Q: What does HSE give for Va_Zn in Zn₃TeSe₂ [Cc] (site 4a at 0.02 0.24 0.5)?
A: The (2+/0) thermodynamic transition level above the valence band edge is 0.16 eV, the (2+/0) thermodynamic transition level below the conduction band edge is 2.11 eV, the (0/2-) thermodynamic transition level above the valence band edge is 0.55 eV and the (0/2-) thermodynamic transition level below the conduction band edge is 1.72 eV.

Q: What does DD-RSH-CAM give for Va_Te in Cd₇ZnTe₈ [F-43m] (site 16e at 0.38 0.38 0.38) (remark: further charges may be stable)?
A: The (2+/0) thermodynamic transition level above the valence band edge is 1.04 eV and the (2+/0) thermodynamic transition level below the conduction band edge is 0.97 eV.

Task: estimate the HSE result for V on Mg's site in YMgAlSe4 [Imma].
Answer: (1+/0) thermodynamic transition level above the valence band edge 0.69 eV and (1+/0) thermodynamic transition level below the conduction band edge 0.71 eV

Q: What does DD-RSH-CAM give for Va_Te in CuAlTeS [Cc]?
A: The (2+/0) thermodynamic transition level above the valence band edge is 0.72 eV, the (2+/0) thermodynamic transition level below the conduction band edge is 2.26 eV, the (0/1-) thermodynamic transition level above the valence band edge is 2.10 eV and the (0/1-) thermodynamic transition level below the conduction band edge is 0.88 eV.

Q: What does r2SCAN with HSE06 band edges give for Mo_Tm in TmMoO₄F [C2/m] (remark: further charges may be stable; 4f levels left out)?
A: The (3+/2+) thermodynamic transition level above the valence band edge is 1.46 eV, the (3+/2+) thermodynamic transition level below the conduction band edge is 3.76 eV, the (2+/1+) thermodynamic transition level above the valence band edge is 2.31 eV, the (2+/1+) thermodynamic transition level below the conduction band edge is 2.90 eV, the (1+/0) thermodynamic transition level above the valence band edge is 3.14 eV and the (1+/0) thermodynamic transition level below the conduction band edge is 2.07 eV.

Task: estimate the HSE result for Se_P in SrGe₂P₂ [P4₂mc].
Answer: (1+/0) thermodynamic transition level above the valence band edge 1.11 eV and (1+/0) thermodynamic transition level below the conduction band edge 0.01 eV

Task: estimate the r2SCAN with HSE06 band edges result for Cl_O in AgMoO₂(PO₄) [P2₁/c] (site 4e at 0.04 0.16 0.76).
Answer: (1+/0) thermodynamic transition level above the valence band edge 1.91 eV and (1+/0) thermodynamic transition level below the conduction band edge 1.44 eV

Q: What does HSE give for Ni on Cu's site in Cu3In2GaSe6 [C2] (site 4c at 0.17 0.5 0.33)?
A: The (1+/0) thermodynamic transition level above the valence band edge is 0.39 eV and the (1+/0) thermodynamic transition level below the conduction band edge is 0.56 eV.

Q: What does r2SCAN with HSE06 band edges give for Te_As in RhSbAs [P2₁/c] (remark: further charges may be stable)?
A: The (1+/0) thermodynamic transition level above the valence band edge is 0.58 eV and the (1+/0) thermodynamic transition level below the conduction band edge is 0.01 eV.

Task: estimate the HSE result for Sbᵢ in GaAlSb₂ [I-42d] (remark: further charges may be stable).
Answer: (1+/1-) thermodynamic transition level above the valence band edge 0.68 eV and (1+/1-) thermodynamic transition level below the conduction band edge 0.73 eV

Q: What does r²SCAN give for Ce_Si in a-O₆₆.₆₇Si₃₃.₃₃ (mean over sites) (remark: the same calculation in HSE06 failed its lab check; a learned potential made the glass)?
A: The (1+/0) thermodynamic transition level above the valence band edge is 0.07 eV and the (0/1-) thermodynamic transition level above the valence band edge is 4.08 eV.

Task: estimate the r2SCAN with HSE06 band edges result for Taᵢ in aluminium tantalate [C2/m].
Answer: (5+/4+) thermodynamic transition level above the valence band edge 2.29 eV, (5+/4+) thermodynamic transition level below the conduction band edge 3.45 eV, (4+/3+) thermodynamic transition level above the valence band edge 2.92 eV, (4+/3+) thermodynamic transition level below the conduction band edge 2.82 eV, (3+/2+) thermodynamic transition level above the valence band edge 3.80 eV and (3+/2+) thermodynamic transition level below the conduction band edge 1.94 eV

Q: What does HSE give for Bi_Se in LaBi₃Se₆ [P2₁/m] (site 2e at 0.57 0.25 0.4)?
A: The (1+/0) thermodynamic transition level above the valence band edge is 0.15 eV, the (1+/0) thermodynamic transition level below the conduction band edge is 1.42 eV, the (0/1-) thermodynamic transition level above the valence band edge is 0.41 eV and the (0/1-) thermodynamic transition level below the conduction band edge is 1.16 eV.

Task: estimate the HSE result for Al_Ge in BaGeTeO₆ [P-6c2] (remark: further charges may be stable).
Answer: (1+/0) thermodynamic transition level above the valence band edge 0.47 eV, (1+/0) thermodynamic transition level below the conduction band edge 4.48 eV, (0/1-) thermodynamic transition level above the valence band edge 1.17 eV and (0/1-) thermodynamic transition level below the conduction band edge 3.77 eV

Q: What does DD-RSH-CAM give for In_Cd in CdZnSe₂ [P3m1]?
A: The (1+/0) thermodynamic transition level above the valence band edge is 2.29 eV and the (1+/0) thermodynamic transition level below the conduction band edge is 0.02 eV.

Task: estimate the r2SCAN+rVV10 with HSE06 band edges result for Va_Cu in Cu₂BeSiTe₄ [I-42m].
Answer: (0/1-) thermodynamic transition level above the valence band edge 0.04 eV and (0/1-) thermodynamic transition level below the conduction band edge 0.78 eV

Q: What does PBE0 give for the (Va_N–C_N) defect complex in sinoite (disilicon dinitride oxide) (remark: C_N–v_N(+1) can rearrange into a lower defect; C_N–v_N can rearrange into a lower defect)?
A: The (2+/1+) thermodynamic transition level above the valence band edge is 0.85 eV.

Q: What does r2SCAN with HSE06 band edges give for Mo on As's site in BaZn2(AsO4)2 [P21/c] (site 4e at 0.45 0.7 0.07)?
A: The (1+/0) thermodynamic transition level above the valence band edge is 4.27 eV and the (1+/0) thermodynamic transition level below the conduction band edge is 0.92 eV.

Q: What does r2SCAN with HSE06 band edges give for Luᵢ in Lu₅GaS₉ [P-1] (remark: further charges may be stable)?
A: The (3+/2+) thermodynamic transition level above the valence band edge is 2.19 eV and the (3+/2+) thermodynamic transition level below the conduction band edge is 0.57 eV.

Task: estimate the r2SCAN with HSE06 band edges result for Si_Ge in BaGeSi₃O₉ [P-6c2].
Answer: (1+/0) thermodynamic transition level above the valence band edge 0.88 eV and (1+/0) thermodynamic transition level below the conduction band edge 5.12 eV

Q: What does DD-RSH-CAM give for Hᵢ in defect spinel Zn₂Ti₃O₈ (remark: further charges may be stable)?
A: The (1+/0) thermodynamic transition level above the valence band edge is 4.28 eV.

Q: What does r²SCAN give for the (Ti_In–C_O) defect complex in bixbyite indium sesquioxide [Ia-3] (remark: C_O–Ti_In(+7) has rearranged away from the named sites; the host may rearrange around C_O–Ti_In(+7); C_O–Ti_In(+7) may not be converged; the host may rearrange around C_O–Ti_In(+5); C_O–Ti_In(+5) may not be converged)?
A: The (7+/5+) thermodynamic transition level above the valence band edge is 0.35 eV.

Task: estimate the HSE result for Va_N in Mg₂ZnN₂ [I4/mmm] (remark: further charges may be stable).
Answer: (2+/1+) thermodynamic transition level above the valence band edge 0.31 eV, (2+/1+) thermodynamic transition level below the conduction band edge 1.02 eV, (1+/0) thermodynamic transition level above the valence band edge 1.29 eV and (1+/0) thermodynamic transition level below the conduction band edge 0.04 eV

Q: What does r2SCAN with HSE06 band edges give for Bi_Pb in lead uranate [Pbcm] (remark: further charges may be stable)?
A: The (1+/0) thermodynamic transition level above the valence band edge is 1.81 eV and the (1+/0) thermodynamic transition level below the conduction band edge is 1.33 eV.